Rh on Mg's site in amorphous MgAl2O4 (mean over sites) was studied in HSE (remark: this method missed its lab check; a learned potential made the glass; often inside a band), where its vertical transition level (+1 → +2) relative to the valence band maximum equals -0.53 eV, its E<sub>C</sub> − E<sub>t</sub>, vertical transition +1 → +2 equals 5.71 eV, its vertical transition level (0 → -1) relative to the valence band maximum equals 5.43 eV and its E<sub>C</sub> − E<sub>t</sub>, vertical transition 0 → -1 equals -0.26 eV.

Nb at the Hf position in amorphous hafnium-silicon-nitrogen-oxygen (18.2 at.% Hf, 18.2 at.% Si, 18.2 at.% N and 45.5 at.% O) (site average) was studied in HSE (remark: this method missed its lab check in oxides; a learned potential made the glass; only 2 of 6 sites gave a value), where its vertical transition level (0 → -1) relative to the valence band maximum equals 4.52 eV and its E<sub>C</sub> − E<sub>t</sub>, vertical transition 0 → -1 equals 0.11 eV.